MoPd2 [Immm]
functional: r²SCAN
volume of the unit cell (Z = 2): 88.80 Å³
volume per atom: 14.80 Å³

AlB2-type VB2
functional: rSCAN
unit-cell volume (3 atoms): 23.29 Å³
volume per atom: 7.762 Å³

ZrGeO4 [P4/mmm]
functional: MACE-MPA-0 (machine-learned potential)
unit cell volume: 63.51 Å³
number of formula units Z: 1

SnGeSi6 [P-42m]
functional: GGA-PBEsol
conventional cell volume: 179.1 Å³
number of formula units Z: 1

RbBO2 [Cmc21, orthorhombic]
functional: r²SCAN+rVV10
volume of the unit cell: 249.9 Å³
number of formula units Z: 4

Ni2LaP2 [I4/mmm, tetragonal]
functional: r²SCAN
volume of the unit cell: 160.3 Å³
number of formula units Z: 2

LaGe2TaO8 [I-4m2, tetragonal]
functional: MACE-MPA-0 (machine-learned potential)
unit cell volume: 311.7 Å³
number of formula units Z: 2

Ge5Si7 [P3m1, trigonal]
functional: GGA-PBE
volume of the unit cell (Z = 1): 260.5 Å³
volume per atom: 21.71 Å³

K9Te3HF2 [P-3m1, trigonal]
functional: GGA-PBEsol
conventional cell volume (Z = 1): 431.0 Å³

C20H14N2O2 [P-1, triclinic]
functional: rVV10
conventional cell volume: 697.3 Å³
number of formula units Z: 2

Yb6O6SeS2 [P-31m, trigonal]
functional: GGA-PBEsol
volume of the conventional unit cell (15 atoms): 229.8 Å³

ZnTe
functional: r²SCAN+D3(BJ)-ATM
volume of the conventional unit cell: 225.3 Å³
number of atoms in the cell: 8
volume per atom: 28.16 Å³

BeLiF3 [C2, monoclinic]
functional: r²SCAN
volume of the unit cell (20 atoms): 230.0 Å³

Fe2Co3Ni3 [P-4m2]
functional: PET-OMat-S (machine-learned potential)
unit cell volume: 88.02 Å³
number of atoms in the cell: 8
volume per atom: 11.00 Å³

MgAl2SnO6 [R3]
functional: r²SCAN
volume of the unit cell (hexagonal axes, Z = 3): 291.3 Å³

AgI3 [R-3m, rhombohedral]
functional: BEEF-vdW
cell volume V (hexagonal axes): 510.7 Å³
number of atoms in the cell: 12
volume per atom: 42.56 Å³

Au6Co [R-3m, rhombohedral]
functional: GGA-PBEsol
unit cell volume (hexagonal axes): 340.1 Å³
number of formula units Z: 3

Ga4NP2As [P3m1]
functional: GGA-PBEsol
unit cell volume: 295.2 Å³
number of formula units Z: 2

MgZn5Se2Te4 [P3m1]
functional: GGA-PBEsol
unit cell volume: 321.1 Å³
number of atoms in the cell: 12

ordered SnSi1.5Ge0.5P4 [Pm, monoclinic]
functional: GGA-PBEsol
unit cell volume: 308.0 Å³
number of atoms in the cell: 14

Y2TiPt4Si3 [P-4m2]
functional: r²SCAN
unit cell volume: 175.9 Å³
number of formula units Z: 1

Li2GeO6H6 [P-3, trigonal]
functional: r²SCAN+rVV10
conventional cell volume (15 atoms): 106.8 Å³

Au2Hf [I4/mmm, tetragonal]
functional: OFR2
volume of the unit cell: 107.9 Å³
number of atoms in the cell: 6
volume per atom: 17.99 Å³

Th2N2Te [P-3m1, trigonal]
functional: r²SCAN
volume of the conventional unit cell (Z = 1): 110.2 Å³